1. Pt3 Tm5 [P6_3/mcm, No. 193]: DFT-r2SCAN (remark: +2.05 eV on another face) r2SCAN adsorption energy of H relative to that of CO 1.51 eV